First-principles data

[r²SCAN+U] Sr6Mn2RuO12 (C2/m): elastic constant C46 = 0.0 GPa
[HSE06] Ba1 Ge1 S3 (P2₁/c, #14), (100)-oriented surface, S termination above Ba, from the bulk band edges: surface ionisation energy = 6.06 eV
[PBEsol] Cd1 Hg3 S3 Se1 (R3m, #160): heat of formation = -0.17 eV per atom
[r2SCAN] Sc-Mo compound Sc₃Mo (Immm, #71): lowest zone-centre optic mode frequency (negative when imaginary) = -65.49 cm^-1
[r²SCAN+U] CaNiO₃ (calcium nickel oxide) (I4/mcm, #140): ωp = 2.98 eV, root-mean-square Fermi velocity = 3.94 ×10⁵ m/s, bulk resistivity × electron mean free path = 23.6 ×10⁻¹⁶ Ω m², lowest plasma frequency ωp = 2.84 eV, highest plasma frequency ωp in any direction = 3.25 eV, product of resistivity and electron mean free path along the most favourable axis = 23.3 ×10⁻¹⁶ Ω m²
[r²SCAN+rVV10] Cl6 Cu2 Na1 Sb1 (R3̄, #148): hole effective mass in the ab plane = 8.4 m_e, effective mass of holes in the c direction = 19 m_e
[r2SCAN] Ba-Au-Zn compound Ba₃AuZn₃ (C2/m, #12): heat of formation = -0.33 eV per atom
[r²SCAN+U] K5PuO5 (C2/c): energy above the convex hull = 0.0 meV atom⁻¹, mass per unit volume = 3.96 g/cm3
[HSE06] KCdMnCl₅ (potassium cadmium manganese chloride) (C2/c, #15): calculated Eg = 4.59 eV
[r2SCAN] Th₂AlSi₂ (thorium aluminum silicide) (Immm, #71): magnitude of the Al quadrupole coupling constant = 9.64 MHz, position of the highest-frequency peak in the aluminum NQR spectrum = 2.86 MHz, main component Vzz of the EFG tensor at Si = -3.36 ×10²¹ V/m², asymmetry parameter of the electric field gradient at Si = 0.96
[HSE06] CaZn2(AsO4)2 (P-1): calculated direct band gap = 4.99 eV, calculated band gap with SOC = 4.94 eV
[PBEsol] SrCaCd2Sn2 (P3m1): V/N = 26.8 Å³ per atom